First-principles data

DFT-r2SCAN gives Be2Ge2SbP3 (C2) a cell volume V (16 atoms) of 308.2 Å³ and a volume per atom of 19.26 Å³.